Computed values

| Crystal | Symmetry | Functional | Remark | Result |
|---|---|---|---|---|
| monoclinic GaZn2Ba3 | C2/c, monoclinic | GGA-PBEsol | - | cell volume V 782.9 Å³; number of atoms in the cell 24 |
| UCo5Si3 | P4/mmm | r²SCAN | doubtful: it relaxed to a cell whose proportions differ from the given one's by over 8% | cell volume V (Z = 1) 116.6 Å³ |
| tetragonal ZnAuCuGeS4 | I-4, tetragonal | PET-MAD-S 1.6 (machine-learned potential) | - | cell volume V (16 atoms) 316.7 Å³; volume per atom 19.79 Å³ |
| orthorhombic AlW | Pmma, orthorhombic | r²SCAN | - | cell volume V 61.06 Å³; number of formula units Z 2; volume per atom 15.27 Å³ |
| tetragonal SmSeF | P4/nmm, tetragonal | GGA-PBEsol | - | cell volume V 110.8 Å³; number of atoms in the cell 6 |
| orthorhombic Zn3MgNa2Rb2As4 | Fmm2, orthorhombic | HSE | - | cell volume V (48 atoms) 1227 Å³ |
| cubic Ni6Ti2B | Fm-3m, cubic | r²SCAN | - | cell volume V (Z = 4) 400.7 Å³ |
| hexagonal BiPd | P6_3/mmc, hexagonal | GGA-PBE | - | cell volume V 93.01 Å³; number of atoms in the cell 4 |
| orthorhombic GaTiSb | Fdd2, orthorhombic | MACE-MPA-0 (machine-learned potential) | - | cell volume V (24 atoms) 433.3 Å³ |
| CdMnTe2 | P3m1 | PET-OMat-S (machine-learned potential) | not the ground state | cell volume V 136.5 Å³; number of formula units Z 1 |
| grumiplucite (HgBi2S4) | - | r2SCAN+rVV10 | - | cell volume V (28 atoms) 710.1 Å³; volume per atom 25.36 Å³ |
| tetragonal PbGe | I-4m2, tetragonal | PET-MAD-S 1.6 (machine-learned potential) | - | cell volume V 104.0 Å³; number of atoms in the cell 4 |
| orthorhombic PdVSi | Pnma, orthorhombic | r²SCAN | - | cell volume V (Z = 4) 170.9 Å³ |
| rhombohedral Ta2W3 | R-3m, rhombohedral | GGA-PBEsol | - | cell volume V (hexagonal axes) 245.3 Å³; number of formula units Z 3; volume per atom 16.35 Å³ |
| hexagonal Fe2B3 | P6_3/mmc, hexagonal | r²SCAN | - | cell volume V (Z = 2) 77.40 Å³ |
| monoclinic GaAl2PO7 | Cm, monoclinic | r²SCAN | - | cell volume V 229.5 Å³; number of formula units Z 2; volume per atom 10.43 Å³ |